First-principles data

## PtHBr (space group No. 40)
r2SCAN shifted to the HSE06 gap + spin-orbit coupling results
long-wavelength refractive index: 2.72
optical permittivity ε_opt: 7.37
n at 589 nm: 3.07
long-wavelength refractive-index anisotropy: 0.849
refractive-index anisotropy at 589 nm: 1.204
direct absorption onset at α = 1 μm⁻¹: 2.53 eV

## C10H10N2O3 (space group No. 2)
r2SCAN+rVV10 shifted to the HSE06 gap results
long-wavelength refractive index: 1.90
optical permittivity ε_opt: 3.62
n at 589 nm: 2.00
long-wavelength refractive-index anisotropy: 0.555
refractive-index anisotropy at 589 nm: 0.686
Abbe number: 11

## Li8Sb2S (space group No. 71)
r2SCAN shifted to the HSE06 gap results
long-wavelength refractive index: 2.64
optical permittivity ε_opt: 6.98
n at 589 nm: 3.05
long-wavelength refractive-index anisotropy: 0.092
refractive-index anisotropy at 589 nm: 0.394
direct absorption onset at α = 1 μm⁻¹: 1.96 eV

## orthorhombic CuGeO3 (space group Pmma)
r2SCAN shifted to the HSE06 gap results
long-wavelength refractive index: 1.86
optical permittivity ε_opt: 3.45
n at 589 nm: 1.90
long-wavelength refractive-index anisotropy: 0.151
refractive-index anisotropy at 589 nm: 0.177
Abbe number: 25
experimental value: electronic permittivity 3.5 (along x)